MgCN2 (01-12) (R-3m) contacted by CoSi2 (111) (Fm-3m) / r2SCAN+rVV10 with HSE06 band edges (remark: this method failed a lab check: a barrier's change between two metals on one substrate) / φ_Bn: 2.61 eV / φ_Bp: 2.42 eV